DFT results

Task: estimate the r2SCAN with HSE06 band edges result for Na vacancy in NaCuTiS3 (Pnma) (in the growth that favours it most) (remark: further charges may be stable).
Answer: formation energy at the VBM for charge state -1 0.51 eV

Task: estimate the r2SCAN with HSE06 band edges result for the GaP (100)/Ni3Ge interface (remark: this method failed its lab check).
Answer: n-type Schottky barrier 1.19 eV and p-type Schottky barrier 1.04 eV